Simulation summary

Formula; Symmetry; Functional; Strain ε of the best symmetry-retaining coincidence lattice with 4H-SiC(0001) [%]; Epitaxial strain on 4H-SiC(0001) at the optimal symmetry-conserving simple lattice match [%]; Misfit strain for the best simple match to 4H-SiC(0001) [%]
Ti4Ta9V5Ge6C12; P3m1; r2SCAN meta-GGA; 1.4; 1.4; 1.4